DFT results

[r2SCAN] Sc3InP in Pm-3m: electrons per atom (filled shells, P 3p) = 4.0, band centre from the Fermi level (filled shells, P 3p) = -3.90 eV
[r2SCAN] ScOsGe in P-62m: electrons per atom (filled shells, Sc 3d) = 1.9, band centre from the Fermi level (filled shells, Sc 3d) = -2.60 eV, electrons per atom (filled shells, Os 5d) = 7.2, band centre from the Fermi level (filled shells, Os 5d) = -2.81 eV, electrons per atom (filled shells, Ge 4s) = 1.3, band centre from the Fermi level (filled shells, Ge 4s) = -9.82 eV
[r2SCAN] CaRhPd2In4 in R-3m: electrons per atom (filled shells, In 5p) = 2.2, band centre from the Fermi level (filled shells, In 5p) = -3.01 eV
[r2SCAN] KLi2AsO4 in I-42m: electrons per atom (filled shells, K 3p) = 5.9, band centre from the valence band top (filled shells, K 3p) = -10.44 eV, electrons per atom (filled shells, As 4s) = 0.5, band centre from the valence band top (filled shells, As 4s) = -7.27 eV, electrons per atom (filled shells, As 4p) = 1.2, band centre from the valence band top (filled shells, As 4p) = -3.82 eV
[r2SCAN] YbMo2Al4 in I4/mmm: electrons per atom (filled shells, Yb 5d) = 2.2, band centre from the Fermi level (filled shells, Yb 5d) = -3.08 eV, electrons per atom (filled shells, Yb 4f) = 13.6, band centre from the Fermi level (filled shells, Yb 4f) = -0.63 eV, electrons per atom (filled shells, Mo 4d) = 5.4, band centre from the Fermi level (filled shells, Mo 4d) = -2.18 eV
[r2SCAN] TmTiO3Cl in C2/m: electrons per atom (filled shells, Cl 3p) = 5.4, band centre from the valence band top (filled shells, Cl 3p) = -1.57 eV
[r²SCAN+U] Ba2MnMoO6 in R-3m: electrons per atom (filled shells, Ba 5p) = 5.9, band centre from the valence band top (filled shells, Ba 5p) = -12.19 eV, electrons per atom (filled shells, Mn 3d) = 5.2, band centre from the valence band top (filled shells, Mn 3d) = -2.75 eV, electrons per atom (filled shells, Mo 4d) = 3.3, band centre from the valence band top (filled shells, Mo 4d) = -5.53 eV
[r2SCAN] Ba2PtGa5 in Cmcm: electrons per atom (filled shells, Ba 5p) = 5.9, band centre from the Fermi level (filled shells, Ba 5p) = -13.38 eV, electrons per atom (filled shells, Pt 5d) = 9.2, band centre from the Fermi level (filled shells, Pt 5d) = -2.85 eV, electrons per atom (filled shells, Ga 4s) = 1.3, band centre from the Fermi level (filled shells, Ga 4s) = -5.96 eV
[r2SCAN] AlTa2O6 in P42/mnm: electrons per atom (filled shells, Al 3p) = 0.6, band centre from the valence band top (filled shells, Al 3p) = -7.33 eV, electrons per atom (filled shells, Ta 5d) = 2.5, band centre from the valence band top (filled shells, Ta 5d) = -6.13 eV, electrons per atom (filled shells, O 2p) = 5.0, band centre from the valence band top (filled shells, O 2p) = -5.75 eV
[r²SCAN+rVV10] FrCuZrSe3 in Cmcm: electrons per atom (filled shells, Cu 3d) = 9.7, band centre from the valence band top (filled shells, Cu 3d) = -2.47 eV, electrons per atom (filled shells, Zr 4d) = 2.7, electrons per atom (filled shells, Se 4p) = 4.8, band centre from the valence band top (filled shells, Se 4p) = -3.19 eV
[r2SCAN] MoCo2Ru in P4/mmm: electrons per atom (filled shells, Mo 4d) = 5.3, band centre from the Fermi level (filled shells, Mo 4d) = -3.51 eV, electrons per atom (filled shells, Co 3d) = 7.7, band centre from the Fermi level (filled shells, Co 3d) = -2.65 eV, electrons per atom (filled shells, Ru 4d) = 7.3, band centre from the Fermi level (filled shells, Ru 4d) = -3.39 eV
[r²SCAN+U+rVV10] Fe(NH3)3F3 in P21/c: electrons per atom (filled shells, F 2p) = 5.7, band centre from the valence band top (filled shells, F 2p) = -2.89 eV
[r²SCAN+rVV10] C10H10Cl2N2O8 in P21/c: electrons per atom (filled shells, C 2p) = 2.8, band centre from the valence band top (filled shells, C 2p) = -4.72 eV, electrons per atom (filled shells, H 1s) = 0.6, band centre from the valence band top (filled shells, H 1s) = -5.98 eV, electrons per atom (filled shells, O 2p) = 4.7, band centre from the valence band top (filled shells, O 2p) = -2.54 eV
[r2SCAN] NaTlGeO4 in Pnma: electrons per atom (filled shells, Tl 6s) = 0.8, band centre from the valence band top (filled shells, Tl 6s) = -5.10 eV, electrons per atom (filled shells, Tl 6p) = 0.7, band centre from the valence band top (filled shells, Tl 6p) = -2.75 eV, electrons per atom (filled shells, Ge 4s) = 0.6, band centre from the valence band top (filled shells, Ge 4s) = -6.26 eV
[r2SCAN] LaNiIn4 in Cmcm: electrons per atom (filled shells, In 5s) = 1.1, band centre from the Fermi level (filled shells, In 5s) = -5.65 eV, electrons per atom (filled shells, In 5p) = 2.0, band centre from the Fermi level (filled shells, In 5p) = -3.09 eV
[r2SCAN] Pd4AuSb in C2/m: electrons per atom (filled shells, Sb 5p) = 3.2, band centre from the Fermi level (filled shells, Sb 5p) = -4.74 eV
[r²SCAN+rVV10] SbSe in Imm2: electrons per atom (filled shells, Sb 5s) = 1.8, band centre from the Fermi level (filled shells, Sb 5s) = -9.01 eV, electrons per atom (filled shells, Sb 5p) = 2.8, electrons per atom (filled shells, Se 4p) = 4.4, band centre from the Fermi level (filled shells, Se 4p) = -3.23 eV
[r2SCAN] TaPdP2 in Pnma: electrons per atom (filled shells, Ta 5d) = 4.2, band centre from the Fermi level (filled shells, Ta 5d) = -3.84 eV, electrons per atom (filled shells, Pd 4d) = 9.1, band centre from the Fermi level (filled shells, Pd 4d) = -4.21 eV, electrons per atom (filled shells, P 3p) = 3.6, band centre from the Fermi level (filled shells, P 3p) = -4.79 eV
[r2SCAN] Zr2NbZn in P4/mmm: electrons per atom (filled shells, Zr 4d) = 3.3, band centre from the Fermi level (filled shells, Zr 4d) = -1.41 eV, electrons per atom (filled shells, Nb 4d) = 4.4, band centre from the Fermi level (filled shells, Nb 4d) = -1.26 eV, electrons per atom (filled shells, Zn 3d) = 9.9, band centre from the Fermi level (filled shells, Zn 3d) = -7.15 eV
[r2SCAN] SrAgAu2Ge in Imm2: electrons per atom (filled shells, Ge 4p) = 3.4, band centre from the Fermi level (filled shells, Ge 4p) = -3.09 eV
[r2SCAN] Sr2Ag5Ga5 in Pmmm: electrons per atom (filled shells, Ag 4d) = 9.8, band centre from the Fermi level (filled shells, Ag 4d) = -5.31 eV, electrons per atom (filled shells, Ga 4s) = 1.3, band centre from the Fermi level (filled shells, Ga 4s) = -6.42 eV, electrons per atom (filled shells, Ga 4p) = 2.6, band centre from the Fermi level (filled shells, Ga 4p) = -2.98 eV
[r2SCAN] Sc4GaSbN in Cmcm: electrons per atom (filled shells, Sb 5s) = 1.5, band centre from the Fermi level (filled shells, Sb 5s) = -10.39 eV, electrons per atom (filled shells, Sb 5p) = 4.0, band centre from the Fermi level (filled shells, Sb 5p) = -3.50 eV, electrons per atom (filled shells, N 2p) = 4.2, band centre from the Fermi level (filled shells, N 2p) = -4.62 eV
[r²SCAN+rVV10] Ca2LaCu2Ge2 in R-3m: electrons per atom (filled shells, Ge 4s) = 1.5, band centre from the Fermi level (filled shells, Ge 4s) = -8.41 eV, electrons per atom (filled shells, Ge 4p) = 3.7, band centre from the Fermi level (filled shells, Ge 4p) = -2.14 eV
[r2SCAN] HfZrPdCu in Amm2: electrons per atom (filled shells, Cu 3d) = 9.6, band centre from the Fermi level (filled shells, Cu 3d) = -3.60 eV
[r2SCAN] Nb3Mn2Ru in P4/mmm: electrons per atom (filled shells, Nb 4d) = 4.2, band centre from the Fermi level (filled shells, Nb 4d) = -3.22 eV, electrons per atom (filled shells, Mn 3d) = 5.9, band centre from the Fermi level (filled shells, Mn 3d) = -2.24 eV, electrons per atom (filled shells, Ru 4d) = 7.3, band centre from the Fermi level (filled shells, Ru 4d) = -3.54 eV
[r²SCAN+rVV10] C13H19N3S2 in P-1: electrons per atom (filled shells, S 3p) = 4.1, band centre from the valence band top (filled shells, S 3p) = -2.84 eV
[r2SCAN] orthoenstatite-type magnesium metagermanate: electrons per atom (filled shells, Ge 4s) = 0.5, band centre from the valence band top (filled shells, Ge 4s) = -7.16 eV, electrons per atom (filled shells, Ge 4p) = 1.0, band centre from the valence band top (filled shells, Ge 4p) = -4.02 eV, electrons per atom (filled shells, O 2p) = 5.2, band centre from the valence band top (filled shells, O 2p) = -2.31 eV
[r²SCAN+U] Sr2GaMoO6 in P21/c: electrons per atom (filled shells, O 2p) = 5.1, band centre from the valence band top (filled shells, O 2p) = -3.71 eV
[r2SCAN] Dy6Co2Al in Immm: electrons per atom (filled shells, Dy 5d) = 2.1, band centre from the Fermi level (filled shells, Dy 5d) = -1.51 eV, electrons per atom (filled shells, Co 3d) = 7.9, band centre from the Fermi level (filled shells, Co 3d) = -1.64 eV, electrons per atom (filled shells, Al 3p) = 2.5, band centre from the Fermi level (filled shells, Al 3p) = -1.65 eV
[r²SCAN+rVV10] Rb4Ru2OCl10 in I4/mmm: electrons per atom (filled shells, Cl 3p) = 5.5, band centre from the valence band top (filled shells, Cl 3p) = -2.28 eV
[r²SCAN+rVV10] K2NbCl6 (potassium hexachloroniobate(IV)) in P4/mnc: electrons per atom (filled shells, K 3p) = 6.0, band centre from the valence band top (filled shells, K 3p) = -13.90 eV, electrons per atom (filled shells, Nb 4d) = 3.5, electrons per atom (filled shells, Cl 3p) = 5.5, band centre from the valence band top (filled shells, Cl 3p) = -3.97 eV
[r2SCAN] SnP2O6 (tin(II) metaphosphate) in C2/c: electrons per atom (filled shells, Sn 5s) = 1.8, band centre from the valence band top (filled shells, Sn 5s) = -3.55 eV, electrons per atom (filled shells, Sn 5p) = 0.8, band centre from the valence band top (filled shells, Sn 5p) = -5.14 eV, electrons per atom (filled shells, P 3p) = 1.1, band centre from the valence band top (filled shells, P 3p) = -6.98 eV